## InAs/In0.8125Al0.1875As0.9375Sb0.0625 heterostructure, coherently strained to (001)-oriented GaSb
HSE06 + SOC results
electron barrier from the first layer into the second: 0.240 eV
hole barrier from the first layer into the second: 0.013 eV
computed first layer's gap: 0.263 eV
computed second layer's gap: 0.515 eV